Computed values

Compound, Space group, Functional, Result
Fe3SSe2, P4/nmm, rev-vdW-DF2, unit cell volume (Z = 2) 208.4 Å³
PdPt5Sn2, Pbam, r2SCAN meta-GGA, unit cell volume (16 atoms) 259.8 Å³; volume per atom 16.24 Å³